Simulation summary

compound & symmetry & functional & cell volume [Å³] & number of atoms in the cell \\
\hline
TlNbSe2 & P-6m2 & r2SCAN & 100.7 & 4 \\